Computed values

Sb2(HPO3)3 (space group P-1) | HSE06 hybrid DFT | computed band-gap energy 5.06 eV
DyAlO3 (space group P63cm) | HSE06 hybrid DFT (remark: 4f levels left out) | computed band-gap energy 5.71 eV
SiGe (space group P-3m1, #164), +3.6% uniaxial strain along [0001] | r2SCAN meta-GGA | computed band-gap energy 0.25 eV; vs observed: Si0.5Ge0.5 (alloy, amorphous): optical gap 1.45 eV (film, hydrogenated a-Si,Ge:H, about 50 at.% Ge, glow discharge, Tauc plot)
Ra₅Ba₃Te₈I₈ (space group Cm, #8) | r2SCAN meta-GGA | computed band-gap energy 1.14 eV
half-Heusler TiCoAs (space group F-43m, #216) | r2SCAN meta-GGA | computed band-gap energy 1.48 eV
MgCdS2 (space group P-4m2), +3% biaxial strain in the (001) plane | PBEsol+D3 | computed band-gap energy 2.06 eV
Pb₃ScF₉ (space group R-3, #148) | r²SCAN+rVV10 | computed band-gap energy 5.23 eV
Ti₃Pt₄Sb₄ (space group I-42m, #121), start: r²SCAN | GW (G0W0@r²SCAN) | computed band-gap energy 1.11 eV